Simulation summary

Formula  Symmetry  System  Functional  Remark  Result
AgGaSiSe4  I-4  Sn on Ga's site  DFT-HSE06  -  (1+/0) level relative to the valence band maximum 1.51 eV; (1+/0) level's depth below the conduction band minimum 1.14 eV; (0/1−) level relative to the valence band maximum 1.56 eV; (0/1−) level's depth below the conduction band minimum 1.09 eV
Li3Pb2USe6  C2/m  -  r²SCAN+rVV10  -  separation of the two highest valence bands in the VBM spin channel 0.23 eV
triclinic La16FeIr7O48  P-1, no. 2  -  DFT-r2SCAN  the magnetic order is undecided  largest site-resolved magnetic moment 2.34 μB; μ_0M_s 0.06 T; energy change from FM to the most stable non-FM ordering -9 meV per magnetic atom
tetragonal Ba2Pd4AgSn3  P-4m2, no. 115  -  DFT-r2SCAN  -  L* 77; CIE a* 3; b* 13; colour coordinate C* (CIELAB) 13